Computed values

1. Sn<sub>2</sub>SeS in R-3m, rhombohedral: r²SCAN+rVV10 E<sub>hull</sub> 72 meV/atom, cohesive energy E<sub>c</sub> 3.61 eV atom⁻¹, density of states at the Fermi level 0.016 per eV per atom, bare Sommerfeld coefficient 0.16 mJ/(mol K²), density 5.68 g/cc, energy of formation including the spin-orbit interaction -0.417 eV atom⁻¹
2. La<sub>4</sub>RhPt in P2<sub>1</sub>/m, monoclinic: DFT (r2SCAN) E<sub>hull</sub> 38 meV/atom, cohesive energy E<sub>c</sub> 5.20 eV atom⁻¹, density of states at the Fermi level 1.00 per eV per atom, bare Sommerfeld coefficient 14.16 mJ/(mol K²), density 7.94 g/cc, energy of formation including the spin-orbit interaction -0.720 eV atom⁻¹
3. BaPd2SbAs in I4/mmm: DFT (r2SCAN) E<sub>hull</sub> 1 meV/atom, cohesive energy E<sub>c</sub> 3.99 eV atom⁻¹, density of states at the Fermi level 0.39 per eV per atom, bare Sommerfeld coefficient 4.55 mJ/(mol K²), density 7.88 g/cc, energy of formation including the spin-orbit interaction -0.855 eV atom⁻¹
4. Cr3S4 in Fd-3m: DFT (r2SCAN) E<sub>hull</sub> 24 meV/atom, cohesive energy E<sub>c</sub> 4.18 eV atom⁻¹, density of states at the Fermi level 0.34 per eV per atom, bare Sommerfeld coefficient 5.53 mJ/(mol K²), density 3.71 g/cc; vs experiment: Cr3S4 (C2/m): density 4.16 g/cm³
5. BaRhZnIn<sub>2</sub> in P4/mmm, tetragonal: DFT (r2SCAN) E<sub>hull</sub> 104 meV/atom, cohesive energy E<sub>c</sub> 3.22 eV atom⁻¹, density of states at the Fermi level 0.67 per eV per atom, bare Sommerfeld coefficient 7.90 mJ/(mol K²), density 6.78 g/cc
6. Ga<sub>7</sub>Al<sub>3</sub> in C2/m, monoclinic: DFT (r2SCAN) E<sub>hull</sub> 124 meV/atom, cohesive energy E<sub>c</sub> 2.94 eV atom⁻¹, density of states at the Fermi level 0.36 per eV per atom, bare Sommerfeld coefficient 8.6 mJ/(mol K²), density 5.54 g/cc
7. ZrNbC<sub>2</sub> in P4/mmm, tetragonal: DFT (r2SCAN) E<sub>hull</sub> 33 meV/atom, cohesive energy E<sub>c</sub> 7.65 eV atom⁻¹, density of states at the Fermi level 0.30 per eV per atom, bare Sommerfeld coefficient 2.80 mJ/(mol K²), density 7.15 g/cc
8. Ca<sub>3</sub>Au<sub>2</sub>Ge<sub>3</sub> in Cmcm, orthorhombic: DFT (r2SCAN) E<sub>hull</sub> 30 meV/atom, cohesive energy E<sub>c</sub> 3.84 eV atom⁻¹, density of states at the Fermi level 0.34 per eV per atom, bare Sommerfeld coefficient 6.40 mJ/(mol K²), density 6.88 g/cc, energy of formation including the spin-orbit interaction -0.764 eV atom⁻¹